Calculated properties

Within DFT (r2SCAN), Ti$_{2}$Si (titanium silicide) (space group I4/mcm) is found to have a theoretical density of 4.44 g/cm^3, an E$_{compound}$ − E$_{competing}$ phases of -1 meV atom⁻¹, a crystal binding energy relative to isolated atoms of 5.39 eV/atom and a density of states at the Fermi level of 0.43 per eV per atom.
The (11-20) surface of CsLiSnCl6 (space group P312) (13.0 Å film) was studied in DFT (r2SCAN), where its CBM depth below vacuum equals 4.71 eV.